Within DFT (r2SCAN), Zr4PS5 (F222, no. 22) is found to have a mean surface energy of the equilibrium shape of 0.60 J/m², a share of the equilibrium shape on its main form of face of 58.5 %, a flatness of the equilibrium shape of 1.05, an elongation of the equilibrium shape of 1.14, a sphericity of the equilibrium shape of 0.84 and a formation energy of a 5 nm particle of -1.621 eV per atom.

Within r2SCAN+rVV10, Zn(NH3)2Se4 (P21, no. 4) is found to have an energy of formation of -0.38 eV per atom.

Within MACE-MPA-0 (machine-learned potential), NbMo2O8 (C2/m, no. 12) (remark: without LO-TO splitting) is found to have a top optical phonon of 788 cm⁻¹.

amorphous Y53Lu27Hf20 oxide was studied in r2SCAN+rVV10 (remark: a learned potential made the glass), where its density equals 7.09 g/cm³.

RaMg2SeS2 (Immm, no. 71) was studied in DFT (r2SCAN), where its mean electron mass equals 0.42 electron masses.

A nitrogen monovacancy (VN) in C14H10N6S4Zn (P21212, no. 18) (site 4c at 0.11 0.05 0.4) was studied in r2SCAN+rVV10 with HSE06 band edges (remark: further charges may be stable), where its transition level above valence band (+1/0) equals 1.10 eV and its transition level below conduction band (+1/0) equals 1.53 eV.

Within DFT (r2SCAN), LaGe2 (Cmmm) is found to have a states at the Fermi level per eV per atom of its element (La 5d) of 0.63, a states at the Fermi level per eV per atom of its element (La 4f) of 0.14, a states at the Fermi level per eV per atom of its element (Ge 4s) of 0.075 and a states at the Fermi level per eV per atom of its element (Ge 4p) of 0.30.

Y3Ni8Zn (R3m, no. 160) was studied in DFT (r2SCAN), where its absorption of a small sphere in water (400 to 700 nm) equals 17 μm²/μm³ and its absorption of a small sphere in water (700 to 1350 nm) equals 4.4 μm²/μm³.

KMgPuBr6 (P-31c, no. 163) was studied in r2SCAN+U, where its other spins edge below the valence band top equals 1.09 eV and its other spins edge above the conduction band bottom equals 1.72 eV.

Within r2SCAN+rVV10, Bi3AsSe3 (P21/m) is found to have a volume of 29.7 Å³ per atom.

A (10-10) slab of Bi3(TeO6)(BO3) (P63, no. 173) (terminated by a half layer of O over a half layer of O and O, from the bulk band edges) was studied in hybrid DFT (HSE06), where its surface electron affinity equals 2.53 eV.

Al2GaSe3 (C2/m) was studied in HSE06+D3, where its calculated band gap equals 2.46 eV.

Ag3Pd3Sn2 (R3m, no. 160) was studied in MACE-MPA-0 (machine-learned potential), where its volume equals 17.8 Å³ per atom.

CaNiSi (P4/nmm) was studied in DFT (r2SCAN), where its elastic constant (C11) equals 156 GPa, its elastic constant (C12) equals 25.7 GPa, its elastic constant (C13) equals 43.8 GPa, its elastic constant (C33) equals 85.1 GPa, its elastic constant (C44) equals 41.7 GPa and its elastic constant (C66) equals 42.7 GPa.

Al2GaB2P5 (Cm, no. 8) (+4.5% uniaxial strain along [010], other dimensions held) was studied in DSH, where its calculated band gap equals 1.56 eV.

Within DFT (r2SCAN), Mg4Ga2Bi (I-4m2, no. 119) is found to have a states at the Fermi level of 0.23 per eV per atom.

La3ZnTiS7 (P63, no. 173) was studied in DFT (r2SCAN) (remark: the magnetic order is undecided), where its largest atomic moment equals 0.85 μB and its magnetisation equals 0.00 T.

Within r2SCAN with HSE06 band edges, Ir3La on amorphous ZrO2 (remark: a learned potential made the glass; doubtful) is found to have a hole barrier of 4.068 eV.

CF on In2Se3-down was studied in HSE06 with r2SCAN's spin-orbit shift, where its calculated lower sheet's gap equals 1.50 eV and its calculated upper sheet's gap equals 4.91 eV.

Within DFT (r2SCAN), Cu2ZnGa (Pmmn, no. 59) is found to have a field gradient Vzz (Cu) of 0.52 ×10²¹ V/m², a field gradient's asymmetry (Cu) of 0.79, a quadrupole coupling size (Cu) of 2.76 MHz, a highest NQR line (Cu) of 1.52 MHz, a field gradient Vzz (Zn) of -0.31 ×10²¹ V/m² and a field gradient's asymmetry (Zn) of 0.94.

tetragonal CdSnP2 (110)/tetragonal BaTiO3 (110) was studied in r2SCAN+rVV10 with HSE06 band edges, where its valence offset (film less substrate) equals 2.98 eV and its conduction offset (film less substrate) equals 0.894 eV.

Within DFT (r2SCAN), Ba3Au3Zn2 (Cmcm, no. 63) is found to have an electrons per atom (filled shells, Ba 5p) of 6.0, a band centre from the Fermi level (filled shells, Ba 5p) of -14.17 eV, an electrons per atom (filled shells, Au 5d) of 9.8, a band centre from the Fermi level (filled shells, Au 5d) of -4.64 eV, an electrons per atom (filled shells, Zn 3d) of 10 and a band centre from the Fermi level (filled shells, Zn 3d) of -7.62 eV.

Within DFT (r2SCAN), Cu2MgGeSe4 (I-42m) is found to have a highest phonon frequency of 305 cm-1, a highest longitudinal phonon frequency at gamma of 303 cm-1, a mean phonon frequency of 160 cm-1, a Debye temperature of the mean phonon frequency of 306 K, a widest phonon gap of 47 cm-1 and a zero point energy of 29.7 meV/atom.

Rb2HgNiF6 (Fm-3m, no. 225) was studied in hybrid DFT (HSE06), where its calculated least direct gap equals 3.52 eV and its calculated band gap with spin-orbit coupling equals 3.47 eV.